Simulation summary

Crystal  Space group  Functional  Remark  Result
W2Ag  P-3m1  DFT-PBEsol  -  softest optical mode frequency at q = 0 (negative if unstable) 68.21 1/cm
Zr6TcSb2  P-62m  DFT-r2SCAN  -  first-step gravimetric H2 capacity 0.23 %
NaLi3Cl4  Cmmm  HSEsol  -  computed VBM–CBM gap 7.30 eV
Pr2(O2)3  R-3c  DFT-HSE06  4f levels left out  computed VBM–CBM gap 5.65 eV
InAlO2  Pbca  DFT-r2SCAN  -  formation energy per atom -2.26 eV per atom
WCoSi  Pnma  DFT-r2SCAN  -  atomic volume 12.3 Å^3/atom
Re6BC2  P63/mmc  DFT-r2SCAN  -  ρ_calc 18.23 g/cc; energy above the convex hull of competing phases 4 meV per atom; cohesive energy 7.55 eV per atom; total density of states (TDOS) at E_F 0.29 per eV per atom
Sr3CaO4  Pm-3m  DFT-PBEsol  -  atomic volume 16.2 Å^3/atom